DFT results

When Sr3MgGeN4 in Pnna is calculated with DFT-r2SCAN, the zz component of the Mg electric-field-gradient tensor in its principal axis system is -1.89 ×10²¹ V/m², the electric field gradient asymmetry η at the magnesium nucleus is 0.35, the magnitude of e²qQ/h at the Mg site is 9.10 MHz, the frequency of the uppermost Mg NQR line is 2.67 MHz, the zz component of the Ge electric-field-gradient tensor in its principal axis system is -3.67 ×10²¹ V/m² and the electric field gradient asymmetry η at the germanium nucleus is 0.51.

When TiAuGa in F-43m is calculated with DFT-r2SCAN, the enthalpy of formation is -0.47 eV/atom.

We ran r2SCAN+U on NiPt2O6 in P-31m and found that its magnetization is 0.48 T and its spin polarization ratio at the Fermi level is -100 %.

We ran DFT-r2SCAN on FeSi-type PtAl (temp. 600 K) and found that its frequency below which phonons contribute 50% of κL is 63 1/cm and its frequency below which phonons contribute 90% of κL is 103 1/cm.

We ran DFT-r2SCAN on Y2Ni3Sn5 in Cmc2_1 and found that its Y-4d N(EF) per eV per Y atom is 0.43, its Ni-3d N(EF) per eV per Ni atom is 0.39, its Sn-5s N(EF) per eV per Sn atom is 0.076 and its Sn-5p N(EF) per eV per Sn atom is 0.22.

We ran DFT-PBEsol on ordered Ba0.5Sr1.5CuAsO in Pm and found that its K0 is 60 GPa.

We ran DFT-PBEsol on the Va_F[0] defect in PdF2-type CoF2 (supercell of 24 atoms) (remark: not the ground state) and found that its electronic density of states near the Fermi level (within about 0.4 eV) is 1.081 states/eV per atom, its spin polarization ratio near the Fermi energy is -99.84 %, its cell spin magnetic moment is 23 μB and its largest local spin magnetic moment μ_spin is 2.590 μB.

We ran DFT-r2SCAN on TlCuHfS3 in Cmcm and found that its vibrational Helmholtz energy A_vib at 50 K is 30 meV/atom, its vibrational Helmholtz energy A_vib at 100 K is 24 meV/atom, its vibrational Helmholtz energy A_vib at 200 K is 1 meV/atom, its vibrational Helmholtz energy A_vib at 298 K is -33 meV/atom, its vibrational Helmholtz energy A_vib at 600 K is -180 meV/atom and its vibrational Helmholtz energy A_vib at 1000 K is -433 meV/atom.

When Sr3Zn4Ga2 in C2/m is calculated with DFT-r2SCAN, the density of states at the Fermi energy is 0.47 per eV per atom.

We ran r2SCAN+U on MnInGaO4 in Imma and found that its m*h,b is 1.1 mₑ and its a-axis hole effective mass is 1.5 mₑ.

When Rb2NaAmBr6 in Fm-3m is calculated with r2SCAN+rVV10, the volume is 35.7 Å³/atom.

We ran r2SCAN+rVV10 on ordered Mg0.5Hg0.5Se in P1 (temp. 300 K) and found that its median phonon MFP for thermal transport is 5.2 nm, its v_median of heat-carrying phonons is 1.4 km s⁻¹ and its median phonon scattering time for heat-carrying modes is 4.3 ps.